Calculated properties

Within optB86b-vdW, PbSn2IF5 (space group Cm) is found to have an exfoliation energy per unit area of 25.2 meV/Å².

Within r2SCAN+rVV10, Gd2CBr2 (space group P-3m1) is found to have an exfoliation energy per unit area of 14.7 meV/Å².

Within r2SCAN+rVV10, Zn2P2S6 (space group P-1) is found to have an exfoliation energy per unit area of 15.7 meV/Å².

GdCl2 (space group R3m) was studied in r2SCAN+rVV10, where its exfoliation energy per unit area equals 13.0 meV/Å² and its exfoliation energy excluding the vdW contribution equals 2.0 meV/Å².

Within r2SCAN+D4, AgI (space group P63/mmc) is found to have an exfoliation energy per unit area of 18.0 meV/Å².

CrOCl (space group Pmmn) was studied in r2SCAN+rVV10, where its exfoliation energy per unit area equals 15.1 meV/Å².

GaSeBr (space group P3m1) was studied in r2SCAN+rVV10, where its exfoliation energy per unit area equals 15.2 meV/Å².

LiCu2TaSe4 (space group I-42m) was studied in r2SCAN+rVV10, where its exfoliation energy per unit area equals 17.8 meV/Å².

Within r2SCAN+rVV10, AcSnI (space group P-3m1) is found to have an exfoliation energy per unit area of 11.4 meV/Å².

La2SbI2 (space group P-3m1) was studied in vdW-DF3-opt2, where its exfoliation energy per unit area equals 13.3 meV/Å².